DFT results

When P2Se6Sn (R3, No. 146) is calculated with GW (G0W0 from r2SCAN), the theoretical VBM–CBM gap is 1.51 eV.
When unstrained BeSe (zincblende, F-43m) is measured, the smallest direct gap is 5.5 eV (direct gap at zone centre). We ran HSE06@PBE on zinc-blende BeSe (F-43m) (+1.5% uniaxial strain along [111]) and found that its theoretical lowest direct band-gap energy E_dir is 5.265 eV.